copper cadmium indium sulfide CuCd₂InS₄ (#121) by AFQMC on cohesion (against r2SCAN) -> cohesive energy correction ΔE_coh from AFQMC 0.05 eV per atom
Bi₂O₅S (#1) by AFQMC on cohesion (against r2SCAN) -> cohesive energy correction ΔE_coh from AFQMC -0.02 eV per atom